Calculated properties

DFT-r2SCAN predicts that Nb4SnC2Bi [P-6m2, hexagonal] has a C_abs/V of a small sphere in water (400–700 nm) of 15 μm²/μm³ and a C_abs/V of a small sphere in water (700–1350 nm) of 4.6 μm²/μm³.
DFT-r2SCAN gives Sc2PtAuGe2 [P3m1, trigonal] a C_abs/V of a small sphere in water (400–700 nm) of 11 μm²/μm³ and a C_abs/V of a small sphere in water (700–1350 nm) of 5.5 μm²/μm³.
DFT-r2SCAN gives C14 Ti2Ni3Si a C_abs/V of a small sphere in water (400–700 nm) of 13 μm²/μm³ and a C_abs/V of a small sphere in water (700–1350 nm) of 4.5 μm²/μm³.
DFT-r2SCAN gives La3NiC4 [C2/m, monoclinic] a C_abs/V of a small sphere in water (400–700 nm) of 26 μm²/μm³ and a C_abs/V of a small sphere in water (700–1350 nm) of 6.7 μm²/μm³.
DFT-r2SCAN gives La2Ni2Pd5In [P4/mbm] a C_abs/V of a small sphere in water (400–700 nm) of 15 μm²/μm³ and a C_abs/V of a small sphere in water (700–1350 nm) of 4.6 μm²/μm³.
DFT-r2SCAN predicts that Li2MgIr [P-43m] has a C_abs/V of a small sphere in water (400–700 nm) of 19 μm²/μm³ and a C_abs/V of a small sphere in water (700–1350 nm) of 4.1 μm²/μm³.
DFT-r2SCAN predicts that SrRh2GeP [I4mm, tetragonal] has a C_abs/V of a small sphere in water (400–700 nm) of 20 μm²/μm³ and a C_abs/V of a small sphere in water (700–1350 nm) of 7.2 μm²/μm³.
DFT-r2SCAN gives Mg2AuGe [P4/mmm] a C_abs/V of a small sphere in water (400–700 nm) of 18 μm²/μm³ and a C_abs/V of a small sphere in water (700–1350 nm) of 0.92 μm²/μm³.